## In3SnI5 (P212121, orthorhombic)
Boltzmann equation in r2SCAN+rVV10 results
average phonon linewidth-to-frequency ratio at 300 K from the Boltzmann transport equation with r2SCAN: 29.56 %

## KCaVO4 (P-1, triclinic), temperature: 300
Boltzmann equation in r2SCAN results
average phonon linewidth-to-frequency ratio at 300 K from the Boltzmann transport equation with r2SCAN: 24.39 %